Formula, Space group, Case, Functional, Remark, Result, lab value
β-NaFeO2-type zinc germanium nitride, -, at the r2SCAN geometry, DD-r2SCANH with spin-orbit coupling, -, theoretical band-gap energy 3.7 eV, band gap 3.4 eV (photoluminescence)
Ca2MgZn, P4/mmm, -, r2SCAN meta-GGA, -, Ca 3d partial density of states at the Fermi level per eV per Ca atom 0.73; Zn 3d partial density of states at the Fermi level per eV per Zn atom 0.004, -
lithium molybdenum rhenium telluride (LiMo₃Re₃Te₈), No. 1, -, r2SCAN+rVV10, -, magnetization M 0.0 μB/atom, -
BaW₂O₄(PO₄)₂, No. 14, -, r2SCAN meta-GGA, -, cell volume per atom 14 Å³/atom, -
cubic Pd₁₃Te₃(100) on a cubic LiF(100) substrate, -, -, r2SCAN+rVV10, -, shortest nearest-neighbour distance across the interface 2.51 Å; interfacial dipole 0.98 eV, -
TaRhCu₄ intermetallic, No. 216, -, r2SCAN meta-GGA, -, density of electronic states g(E) within roughly 0.2 eV on either side of the Fermi level 0.279 states/eV per atom, -
magnesium osmium boride (MgOs₃B₄), No. 63, -, HSE06 + SOC, -, undoped electrical conductivity over relaxation time along the a axis at room temperature 300 ×10¹⁸ per Ω m s; undoped electrical conductivity over relaxation time along the a axis at 600 K 300 ×10¹⁸ per Ω m s; undoped electrical conductivity over relaxation time along the a axis at 900 K 290 ×10¹⁸ per Ω m s; relaxation-time-normalized electrical conductivity of the undoped crystal parallel to the b axis at room temperature 71 ×10¹⁸ per Ω m s; relaxation-time-normalized electrical conductivity of the undoped crystal parallel to the b axis at 600 K 70 ×10¹⁸ per Ω m s; relaxation-time-normalized electrical conductivity of the undoped crystal parallel to the b axis at 900 K 69 ×10¹⁸ per Ω m s, -
strontium niobium oxide (SrNbO₃), No. 62, neutral oxygen monovacancy (V_O), r2SCAN with the RPA's correction, -, RPA-corrected vacancy formation energy of the most electronegative element 6.48 eV, -
orthorhombic magnesium metasilicate perovskite, -, -, r2SCAN+rVV10, -, formation energy per atom -2.9 eV atom⁻¹, "formation enthalpy -1445.1 kJ/mol, or -2.9955 eV/atom (perovskite (orthorhombic), 298 K)"
rhombohedral bismuth selenide, No. 166, -, r2SCAN+D3, -, formation energy per atom -0.4 eV atom⁻¹, formation enthalpy -139.95 kJ/mol
Y₂PtAu₃ intermetallic, No. 25, -, r2SCAN meta-GGA, -, interband contribution to ε2 at 3 eV 10; interband contribution to ε2 at 5 eV 7.2, -
cesium bismuth fluoride (CsBi₂F₇), No. 65, -0.75% [001] uniaxial strain, DFT (PBEsol), -, lowest zone-center optical phonon frequency (negative if imaginary) -32.60 cm⁻¹, -
scheelite-type LiBiF₄, -, -, r2SCAN meta-GGA, -, B0 79 GPa, -
cobalt sulfarsenide, No. 29, -, r2SCAN + SOC, "The undoped crystal's own electrons and holes change the coefficient by 10 μV/K or more up to 10¹⁸ per cm³ at 900 K, and the second set's often at heavier doping and lower temperature too. Those values hang on the gap, and on giving electrons and holes the same relaxation time. r2SCAN usually makes a gap too narrow. HSE06 gives these bands a gap of 1.73 eV", undoped Seebeck coefficient at 600 K 420 μV/K; undoped Seebeck coefficient at 900 K 131 μV/K, -
CuPdSbS3, P212121, Gd on Pd's site, r2SCAN with HSE06 band edges, further charges may be stable; 4f levels left out, donor level (+/0) above Ev 1.33 eV; donor level (+/0) below Ec 0.02 eV, -
cobalt zirconium oxide (CoZr₁₅O₃₂), No. 1, (110) slab, r2SCAN meta-GGA, -, surface energy γ 1.4 J/m^2, -
Sr2GdRuO6, P21/c, -, r2SCAN meta-GGA, -, shear modulus μ 67 GPa; Young's modulus (Y) 175 GPa, -
KYbSiS₄, No. 4, -, DFT-LDA, in its own antiferromagnetic order, magnetization M 0.0 μB/atom, -
hexagonal ZrB₂(10-11)/rhombohedral AgInO₂(01-12), -, -, r2SCAN+rVV10 with HSE06 band edges, this method failed a lab check: a barrier's change between two metals on one substrate, Ec − EF at the interface 0.21 eV; EF − Ev at the interface 1.41 eV, -
potassium gallium bromide (K₄GaBr₅), No. 79, +1% biaxial strain parallel to (001), MN12-SX, -, theoretical band-gap energy 4.2 eV, -
YTi2Ni9, P4/mmm, -, r2SCAN meta-GGA, -, Y 4d partial density of states at the Fermi level per eV per Y atom 0.080; Ti 3d partial density of states at the Fermi level per eV per Ti atom 0.12; Ni 3d partial density of states at the Fermi level per eV per Ni atom 0.45, -
tin vanadium oxide (SnV₃O₈), No. 1, -, r2SCAN+U, without LO-TO splitting, highest-frequency Γ mode without LO–TO splitting 797 cm⁻¹, -
tin(II) oxide carbodiimide, No. 56, manganese at the tin position (Mn_Sn), r2SCAN with HSE06 band edges, -, zero-phonon transition energy for hole capture by the q = -1 defect 1.72 eV; lattice relaxation energy for hole capture by the -1 charge state 0.97 eV; average vibrational quantum for hole capture by a center of charge -1 39 meV; classical nonradiative hole-trapping barrier (defect charge -1 before capture) 0.15 eV; vertical emission energy for radiative hole capture by the -1 state 0.75 eV; 300 K emission peak width (FWHM) for capture of a VBM hole by the -1 charge state 0.57 eV, -
Ca₂Cu₃Zn₂ intermetallic, No. 12, -, r2SCAN meta-GGA, -, electric field gradient Vzz at Ca -2.44 ×10²¹ V/m²; asymmetry parameter of the electric field gradient at Ca 0.89; magnitude of the Ca quadrupole coupling constant 2.40 MHz; highest pure quadrupole resonance frequency of calcium 0.472 MHz; electric field gradient Vzz at Zn 6.70 ×10²¹ V/m²; asymmetry parameter of the electric field gradient at Zn 0.07, -